{"compound": "Ge3Te2Se", "space_group": "P3m1", "method": "r2SCAN+D4", "volume of the conventional unit cell [Å³]": 157.9, "number of formula units Z": 1, "volume per atom [Å³]": 26.31}
{"compound": "Hg2 Pb2 Se3 Te1", "space_group": "P3m1, No. 156", "method": "DFT (LDA)", "volume of the conventional unit cell [Å³]": 264.4, "number of formula units Z": 1}
{"compound": "Ga1 Pt1 Zr4", "space_group": "P4/mcc, No. 124", "method": "DFT (r2SCAN)", "volume of the conventional unit cell (12 atoms) [Å³]": 244.7, "volume per atom [Å³]": 20.39}
{"compound": "TiMoN2", "space_group": "R-3m", "method": "DFT-PBEsol", "volume of the conventional unit cell (hexagonal axes, 12 atoms) [Å³]": 114.7, "volume per atom [Å³]": 9.561}
{"compound": "Cs1 Hg1 Sb1 Te3", "space_group": "P21/m, No. 11", "method": "r2SCAN+rVV10", "volume of the conventional unit cell (Z = 2) [Å³]": 454.3}
{"compound": "SrCaO2", "space_group": "Pnma", "method": "DFT (LDA)", "volume of the conventional unit cell [Å³]": 239.6, "number of formula units Z": 4}
{"compound": "1T-NbTe2", "space_group": "P-3m1, No. 164", "method": "optB88-vdW", "volume of the conventional unit cell [Å³]": 85.98, "number of formula units Z": 1}
{"compound": "Ag3 Ti5", "space_group": "P-4m2, No. 115", "method": "DFT-PBEsol", "volume of the conventional unit cell (8 atoms) [Å³]": 130.5}
{"compound": "La2Zn2GeSn", "space_group": "P-6m2", "method": "DFT (r2SCAN)", "volume of the conventional unit cell [Å³]": 148.9, "number of atoms in the cell": 6, "volume per atom [Å³]": 24.82}
{"compound": "Al2 Mo1 O6", "space_group": "P42/mnm, No. 136", "method": "r2SCAN+rVV10", "volume of the conventional unit cell [Å³]": 171.5, "number of atoms in the cell": 18}
{"compound": "Fr1 H4 I3", "space_group": "C2/m, No. 12", "method": "r2SCAN+rVV10", "volume of the conventional unit cell [Å³]": 506.7, "number of atoms in the cell": 16}
{"compound": "Ge1 Lu1", "space_group": "Cmcm, No. 63", "method": "r2SCAN+SOC", "volume of the conventional unit cell (Z = 4) [Å³]": 167.1}
{"compound": "Hg1 Na2 S4 Si1", "space_group": "I-42m, No. 121", "method": "hybrid DFT (HSE06)", "volume of the conventional unit cell [Å³]": 390.5, "number of atoms in the cell": 16}
{"compound": "I1 P1 Zn2", "space_group": "R-3m, No. 166", "method": "DFT-PBEsol", "volume of the conventional unit cell (hexagonal axes) [Å³]": 243.6, "number of formula units Z": 3, "volume per atom [Å³]": 20.30}
{"compound": "Mg2 Ni1", "space_group": "I4/mcm, No. 140", "method": "SevenNet-l3i5 (machine-learned potential)", "volume of the conventional unit cell (12 atoms) [Å³]": 206.3}
{"compound": "MnAs2O7", "space_group": "P21", "method": "r2SCAN+U", "volume of the conventional unit cell (20 atoms) [Å³]": 262.8}